Computed values

Calculations on the (101) surface of Sr2Fe2O5 (Fmmm) with r²SCAN yield a surface energy of 1.02 J m-2.

With r2SCAN with the coupling to phonons, we obtain for Na2Pd6P (Fm-3m) a Sommerfeld constant from r2SCAN with any spin-orbit coupling correction included of 6.58 mJ/(mol K²).

Calculations on a film of tetragonal CuGaTe2(110) on chalcopyrite CuAlTe2(110) with r2SCAN+rVV10 with dielectric-dependent hybrid r2SCAN band edges yield a VBO (CuGaTe2 − CuAlTe2) of 0.35 eV.

With HSE, we obtain for C12H20Cl2N2OPt (P-1) a computed band gap E_g of 4.18 eV.

With PET-OMat-S (machine-learned potential), we obtain for Ga3AlRh4Ge2 (Cm) a V/N of 16.0 Å3/atom.

Calculations on I4/mmm TiAl3(001) on P43212 ZnP2(001) with r2SCAN+rVV10 yield a shortest interatomic distance across the interface of 2.39 Å and an interface dipole Δ of 0.26 eV.

With PBEsol with the coupling to phonons, we obtain for AuBa2O4 (I4/mmm) a γ of 2.05 mJ/(mol K²).

Calculations on Ba5Se4S (Immm) (calculated at 600 K) with r2SCAN+rVV10 yield a frequency ω at which the normalized cumulative κ_L reaches 50% of 44 cm⁻¹ and a frequency ω at which the normalized cumulative κ_L reaches 90% of 89 cm⁻¹.

With r²SCAN, we obtain for AlIrTi6 (Amm2) an average QTAIM atomic volume of Ti of 13.4 Å^3, an average QTAIM atomic volume of Ir of 29.2 Å^3 and an average QTAIM atomic volume of Al of 20.6 Å^3.

With HSE06 + SOC, we obtain for SrNb8O14 (Pbam) an undoped thermopower at 600 K with ∇T along a of -585 μV/K, an undoped thermopower at 900 K with ∇T along a of -410 μV/K, a Seebeck tensor component S_bb at 600 K without doping of -162 μV/K, a Seebeck tensor component S_bb at 900 K without doping of -136 μV/K, an undoped thermopower at 600 K with ∇T along c of -737 μV/K and an undoped thermopower at 900 K with ∇T along c of -533 μV/K.

Calculations on VRbN2 (Fd-3m) with PET-OMat-S+D3(BJ) (machine-learned potential) yield an aggregate compressional wave velocity V_P of 6.365 km s⁻¹, a v_t (polycrystal) of 3.016 km s⁻¹ and a Debye temperature Θ_D from the average sound velocity of 387.3 K.

Calculations on Hg3CdS4 (P-43m) ((110) in-plane biaxial strain of -1.5%) with Stillinger-Weber (force field) yield an energy relative to the unstrained structure of 4.025 meV atom⁻¹ and an average in-plane stress (tensile positive) of -1.729 GPa.

With r2SCAN with HSE06 band edges, we obtain for a H_i center in Mo2InBi3O12 (C2/c) a ZPL (h⁺ capture at q = 0) of 3.00 eV, a structural relaxation energy after a defect of charge 0 captures a hole of 0.83 eV, a ⟨ħω⟩ (h⁺ capture, initial q = 0) of 78 meV, a lower bound to the Huang-Rhys S factor for hole capture at a centre in charge state 0 of 10.7, a classical activation barrier to radiationless hole capture at a centre of charge 0 of 1.40 eV and a photoluminescence peak energy for radiative recombination of a valence-band hole with the defect in charge state 0 of 2.16 eV.

Calculations on a neutral v_O center (next to 1 Ga and 2 Si) in GaCuSi2O6 (R3) (40-atom host supercell, chemical potentials taken from the elemental phases) with PBEsol+D3(BJ) (remark: doubtful: it includes the strain energy of another functional's geometry) yield an E_f of 4.85 eV.

Calculations on TiSi2O6 (C2/c) with r²SCAN yield a u_rms(O) along a at 298 K of 0.080 Å, a root mean square displacement (RMSD) of O along the crystallographic b axis at 298 K of 0.093 Å and an rms displacement of O along c at 298 K of 0.084 Å.

Calculations on HIO3 (P212121) with r2SCAN+rVV10 yield a nearest-neighbour H–O distance of 1.00 Å and a nearest-neighbour I–O distance of 1.80 Å.

With GGA-PBEsol, we obtain for Sc2YN (R-3m) an elastic stiffness constant C13 of 27.87 GPa, an elastic stiffness constant C33 of 134.7 GPa, an elastic stiffness constant C44 of 20.51 GPa, an orientationally averaged unscreened plasma frequency of 2.512 eV, a Drude ħω_p (ab-plane component) of 2.653 eV and an ω_p ∥ c of 2.204 eV.

Calculations on BaLaB2O6 (C2/c) with r²SCAN yield a saturation magnetisation μ_0M_s of 0.080 T and a DOS spin polarization at E_F of -100 %.

Calculations on Si21.5Al8.4B8.4O48N13.6 glass with r2SCAN+rVV10 (remark: a learned potential made the glass) yield a high-frequency dielectric constant of 2.58 and an ε_s of 5.05.

Calculations on Ga4Ir5Ru (P4/mmm) with r²SCAN (remark: metallic, and in good metals electrons carry most of the heat) yield a B/G ratio of 2.59, a longitudinal elastic wave velocity (v_l) of 4.97 km s⁻¹, a transverse sound velocity of 2.51 km s⁻¹, a Debye-averaged speed of sound of 2.81 km s⁻¹, a Debye temperature (Θ_D) of 348 K and a κ_min of 0.96 W m-1 K-1.

Calculations on PtGd2 (Pnma) with r²SCAN yield a nearest-neighbour Gd–Pt distance of 2.85 Å.

With r²SCAN, we obtain for Sn4In3Mg (P4/mmm) a PDOS(E_F) of indium 5s orbitals per eV per atom of In of 0.15, a PDOS(E_F) of indium 5p orbitals per eV per atom of In of 0.22, a PDOS(E_F) of tin 5s orbitals per eV per atom of Sn of 0.073 and a PDOS(E_F) of tin 5p orbitals per eV per atom of Sn of 0.47.

Calculations on K3SeF (Pm-3m) with r2SCAN+rVV10 yield a 3p orbital population per K atom (occupied states) of 6.0, an occupied K 3p band centre relative to the VBM of -13.53 eV, a 4p orbital population per Se atom (occupied states) of 5.3, an occupied Se 4p band centre relative to the VBM of -0.45 eV, a 2p orbital population per F atom (occupied states) of 5.8 and an occupied F 2p band centre relative to the VBM of -4.43 eV.

With r²SCAN, we obtain for Sn2MgO5 (Cmcm) (calculated at 600 K) a frequency ω at which the normalized cumulative κ_L reaches 50% of 60 cm⁻¹ and a frequency ω at which the normalized cumulative κ_L reaches 90% of 217 cm⁻¹.

With PET-OMAD-S (machine-learned potential), we obtain for In4AlAs2Bi3 (Imm2) a Voigt–Reuss–Hill shear modulus of 17.05 GPa, a Young's modulus (Voigt–Reuss–Hill average) of 45.14 GPa, a Poisson's ratio (Voigt–Reuss–Hill average) of 0.324, an aggregate compressional wave velocity V_P of 3.186 km s⁻¹, a v_t (polycrystal) of 1.626 km s⁻¹ and a Debye temperature Θ_D from the average sound velocity of 169.9 K.

With HSE, we obtain for Pd3Ti3Ge2Si (10-10) (P-62m) (17.0-Å-thick slab) an electron work function of 3.63 eV.

With r²SCAN, we obtain for Co4SnS8 (F-43m) an energy above hull (E_hull) of 48 meV atom⁻¹, a cohesion energy of 3.99 eV atom⁻¹, a crystal density of 4.39 g/cc and an energy of formation including the spin-orbit interaction of -0.463 eV atom⁻¹.

With r²SCAN, we obtain for SrZn2Ga2 (I4/mmm) a wavelength of the reflectance dip of 420 nm and a reflectivity at the dip of 49 %.

Calculations on AlKF4 (P4/mbm) with HSE yield a computed minimum direct band gap of 9.57 eV and a computed band gap including spin-orbit coupling of 9.54 eV.

With r2SCAN+rVV10 with HSE06 band edges, we obtain for an α-Ga(100)/cubic BP(110) stack (remark: this method failed a lab check: a barrier's change between two metals on one substrate) an n-type SBH of 1.42 eV and a p-type SBH of 0.53 eV.

With r²SCAN, we obtain for CaFeIrGe2 (I-4m2) a DOS at E_F with SOC of 0.38 per eV per atom.

With r²SCAN, we obtain for Co4Hf3Si4 (Immm) a Co-site V_zz of -4.43 ×10²¹ V/m², a Co-site field-gradient asymmetry parameter of 0.43, an absolute value of eQV_zz/h at the cobalt nucleus of 45.0 MHz and a highest nuclear quadrupole resonance frequency of cobalt of 9.46 MHz.